Simulation summary

Ba2Ag2Se3 (C2/m)
functional: r2SCAN+rVV10 and r2SCAN
mean longitudinal polar phonon: 20 meV